Simulation summary

LiCuTe (F-43m), substitutional antimony impurity at the tellurium site; r2SCAN+rVV10, against HSE06's band edges; dopant acceptor level above the valence-band top 0.11 eV; defect's deepest level, from the nearer band edge 0.11 eV